DFT results

monoclinic LaCCl (C2/m) by r2SCAN+rVV10 => unit cell volume (Z = 4) 277.8 Å³
monoclinic ZnGaGeN3 (Cm) by r²SCAN => unit cell volume 136.3 Å³, number of formula units Z 2
NbPt2Cu (Pmmm) by HSE06 => unit cell volume 59.27 Å³, number of atoms in the cell 4
orthorhombic NbTiFe (Imma) by MACE-MPA-0 (machine-learned potential) (remark: doubtful: it relaxed to a cell whose proportions differ from the given one's by over 8%) => unit cell volume (12 atoms) 180.7 Å³
hexagonal UPdSb (P6_3mc) by r²SCAN => unit cell volume (6 atoms) 141.2 Å³
hexagonal ThAuGe (P6_3/mmc) by r2SCAN+rVV10 => unit cell volume 136.3 Å³, number of atoms in the cell 6, volume per atom 22.71 Å³
Rb2NaAlAs2 (Ibam) by PBE => unit cell volume (Z = 4) 720.0 Å³
tetragonal Zr2N (P4_2/mnm) by MACE-MPA-0 (machine-learned potential) => unit cell volume (Z = 2) 97.52 Å³
TiTa2B4 (Immm) by HSEsol => unit cell volume 138.2 Å³, number of atoms in the cell 14
rhombohedral In3Al2P5 (R3m) by GFN1-xTB (tight binding) => unit cell volume (hexagonal axes) 733.3 Å³, number of atoms in the cell 30
tetragonal HfNTe (P4/nmm) by revTPSS => unit cell volume (6 atoms) 118.0 Å³, volume per atom 19.67 Å³
Ga3AsSb2 (P3m1) by MACE-MPA-0 (machine-learned potential) => unit cell volume (Z = 1) 166.9 Å³, volume per atom 27.82 Å³
tetragonal SrPt2B2 (I4/mmm) by r²SCAN => unit cell volume 161.9 Å³, number of atoms in the cell 10, volume per atom 16.19 Å³
Ag3BiTe4 (I4/mmm) by PET-OMat-S (machine-learned potential) => unit cell volume 443.5 Å³, number of atoms in the cell 16, volume per atom 27.72 Å³
rhombohedral CdHg2S2Se (R3m) by vdW-DF-cx => unit cell volume (hexagonal axes) 485.4 Å³, number of formula units Z 3
tetragonal W3Rh2Pt (P4/mmm) by OFR2 => unit cell volume 88.33 Å³, number of atoms in the cell 6
tetragonal Pb2BiAsO6 (P4/mmm) by MACE-MPA-0 (machine-learned potential) => unit cell volume 150.6 Å³, number of formula units Z 1, volume per atom 15.06 Å³
cubic ZnV2O4 (Fd-3m) by r²SCAN => unit cell volume 583.5 Å³, number of formula units Z 8, volume per atom 10.42 Å³
tetragonal V8Rh (I4/mmm) by HSEsol => unit cell volume 227.7 Å³, number of formula units Z 2
Ta2Ge3 (I4/mmm) by PBEsol => unit cell volume 160.5 Å³, number of atoms in the cell 10
monoclinic Cu2SnS3 (Cc) by PET-OMat-S (machine-learned potential) => unit cell volume (Z = 4) 490.7 Å³
InGa3N4 (R3m) by PET-OMat-S+D3(BJ) (machine-learned potential) => unit cell volume (hexagonal axes) 300.9 Å³, number of formula units Z 3, volume per atom 12.54 Å³
orthorhombic Y2Pt3Zn5 (Cmc2_1) by r²SCAN => unit cell volume (Z = 4) 712.4 Å³
rhombohedral CdSrPBr (R3m) by PBEsol => unit cell volume (hexagonal axes, 12 atoms) 334.4 Å³